DFT results

Within HSE06, Al_Si at the β-Si$_{3}$N$_{4}$/Si(111) interface (areal density 1.95 × 10¹⁴ cm⁻²) (remark: includes band bending; an idealized interface; this method failed its lab check) is found to have an upward shift of the Si$_{3}$N$_{4}$ band edges relative to silicon caused by the dopant of 0.23 eV.

The (01-12) surface plane of alpha-Fe$_{2}$O$_{3}$ (O-terminated, with Fe beneath) was studied in r²SCAN+U, where its perpendicular relaxation of the outermost oxygen atoms away from the slab's central plane equals -0.06 Å.

TlTbP$_{2}$Se$_{6}$ (P2$_{1}$) (T = 600 K) was studied in r²SCAN+rVV10, where its median phonon mean free path for heat conduction equals 19 nm, its median speed of heat-carrying phonons equals 1.5 km/s and its median phonon lifetime (heat-carrying modes) equals 9.9 ps.

Within HSE06, the Y(3d5/2) photoemission peak of Y$_{6}$WO$_{12}$ (yttrium tungsten oxide) (R-3) is found to have a binding energy E$_{B}$ (E$_{VBM}$ = 0) of 152.94 eV.

NpSbTe (P4/nmm) was studied in HSE06, where its computed band gap E$_{g}$ equals 0.00 eV.

the Hf-Ni-Cu compound HfNi$_{4}$Cu (F-43m) was studied in r2SCAN, where its electrical resistivity at 300 K equals 13.3 μΩ cm.

Ti$_{2}$V$_{2}$SSe$_{7}$ (P3m1) was studied in r²SCAN+D3(BJ), where its spin polarization P close to the Fermi level equals 13.33 % and its maximum local spin moment equals 1.157 μ_B.

the V-Rh-Ir compound VRhIr$_{4}$ (Cmmm) was studied in r2SCAN, where its mean atomic volume equals 13.9 Å^3/atom.

CeNi$_{2}$Si$_{2}$ (cerium nickel silicide) (I4/mmm) was studied in r2SCAN (remark: metallic, and in good metals electrons carry most of the heat), where its bulk/shear modulus ratio equals 1.91, its P-wave velocity V$_{P}$ equals 5.87 km/s, its transverse speed of sound equals 3.26 km/s, its average sound velocity equals 3.63 km/s, its Debye temperature θ$_{D}$ equals 435 K and its minimum lattice thermal conductivity equals 1.1 W/mK.

Rb$_{3}$KCd$_{2}$H$_{8}$ (rubidium potassium cadmium hydride) (P-3m1) was studied in r2SCAN, where its average net Bader charge per Rb atom equals 0.82 e, its average net Bader charge per K atom equals 0.78 e, its average net Bader charge per Cd atom equals 0.53 e and its average net Bader charge per H atom equals -0.54 e.

Within r2SCAN, the Ta-Nb-Au compound Ta$_{8}$Nb$_{2}$Au (C2/m) is found to have a D(E$_{F}$) with spin-orbit interaction of 0.83 per eV per atom.

Within r2SCAN, FeCu5Pt2 (I4/mmm) (remark: not the ground state) is found to have a calculated density of 12.53 g/cm3, an avg. NN distance r$_{NN}$ of 2.589 Å, a unit cell dimension a of 5.177 Å, a lattice parameter c of 7.552 Å, an average distance from Fe to its 12 nearest neighbors of 2.616 Å and an average distance from Cu to its 12 nearest neighbors of 2.616 Å.

SrGeSO$_{6}$ (P312) was studied in HSE06+BSE, where its E$_{b}$ (lowest direct exciton) equals 1.269 eV and its n at 589 nm including e–h interaction equals 1.820.

the Zr-Rh-Au compound Zr$_{2}$RhAu (Amm2) was studied in r2SCAN, where its interband contribution to ε$_{2}$ at 3 eV equals 15 and its interband contribution to ε$_{2}$ at 5 eV equals 8.7.

Within r2SCAN, the Mg-Ni-Al compound Mg$_{2}$Ni$_{2}$Al (C2/c) is found to have a Ni–Al nearest-neighbor distance of 2.33 Å and a Mg–Ni nearest-neighbor distance of 2.71 Å.

AgCdAuGeTe4 (001) (I-4, No. 82) was studied in r2SCAN, where its specific surface energy equals 0.28 J m-2.